Computed values

Task: estimate the PET-OMAD-S (machine-learned potential) result for BeZn3Te4 in #215.
Answer: unit cell volume 211.6 Å³ and number of formula units Z 1

Q: What does rev-vdW-DF2 give for Zr4N4BrClI2 in #39?
A: The unit cell volume is 1110 Å³, the number of formula units Z is 4 and the volume per atom is 23.12 Å³.

Q: What does DFT (PBEsol) give for SrMgZn2Ge2 in P-3m1?
A: The unit cell volume is 121.0 Å³ and the number of atoms in the cell is 6.

Q: What does PET-OMat-S (machine-learned potential) give for SnZnTe2 in #166?
A: The unit cell volume (hexagonal axes, 12 atoms) is 336.5 Å³ and the volume per atom is 28.04 Å³.

Q: What does MACE-MPA-0 (machine-learned potential) give for La4CuAlO8 in #12?
A: The unit cell volume is 388.1 Å³ and the number of formula units Z is 2.

Task: estimate the HSEsol result for Tl2MgSiTe4 in #121.
Answer: unit cell volume (Z = 2) 487.0 Å³

Q: What does r2SCAN+rVV10 give for Rb5OI2Br in #123?
A: The unit cell volume (Z = 1) is 360.8 Å³.

Q: What does hybrid DFT (HSE06) give for Ru2Ga3 in #139?
A: The unit cell volume (10 atoms) is 137.4 Å³.

Task: estimate the N12-SX result for Ag2ZnGeSe4 in I-4.
Answer: unit cell volume 399.9 Å³ and number of atoms in the cell 16

Task: estimate the PET-MAD-S 1.6+D3(BJ) (machine-learned potential) result for CsK2F3 in P-3m1.
Answer: unit cell volume 126.0 Å³, number of formula units Z 1 and volume per atom 20.99 Å³

Q: What does vdW-DF2 give for Ni6HfGe4 in P-6m2?
A: The unit cell volume (11 atoms) is 159.8 Å³.

Q: What does r2SCANh give for URu2Si2 in I4/mmm?
A: The unit cell volume (Z = 2) is 165.5 Å³.

Task: estimate the PET-MAD-S 1.6+D3(BJ) (machine-learned potential) result for In3GaP4 in #215.
Answer: unit cell volume 191.3 Å³ and number of formula units Z 1

Q: What does DFT (r2SCAN) give for PbSnS3 in #11?
A: The unit cell volume (10 atoms) is 260.9 Å³.

Q: What does r2SCAN+D3(BJ)-ATM give for ferroelectric orthorhombic ZrO2?
A: The unit cell volume is 135.9 Å³, the number of atoms in the cell is 12 and the volume per atom is 11.32 Å³.

Task: estimate the DFT (PBE) result for CSi2O6 in #5.
Answer: unit cell volume (18 atoms) 193.0 Å³